Simulation summary

compound, space group, theory, result
Ni₂RhFe, #225, MACE-MPA-0 (machine-learned potential), unit cell volume (Z = 4) 198.7 Å³
Zn₂CdMgSe₄, #160, r2SCAN+D3(BJ), volume of the conventional unit cell (hexagonal axes) 592.9 Å³; number of formula units Z 3
cubic CaVO3, Pm-3m, GGA-PBE, volume of the unit cell (Z = 1) 54.70 Å³
Mg₂Li₂O₃, #166, r²SCAN, cell volume (hexagonal axes) 181.7 Å³; number of atoms in the cell 21; volume per atom 8.650 Å³
CuCo₂Ti₃, #123, r²SCAN, unit-cell volume (Z = 1) 79.77 Å³
CuIr₂, #139, GGA-PBEsol, unit cell volume 80.11 Å³; number of atoms in the cell 6
ordered In₀.₄Al₀.₆P, #160, GGA-PBEsol, conventional cell volume (hexagonal axes) 670.6 Å³; number of atoms in the cell 30; volume per atom 22.35 Å³
R-Nb₂O₅, #12, revPBE, unit cell volume 204.2 Å³; number of atoms in the cell 14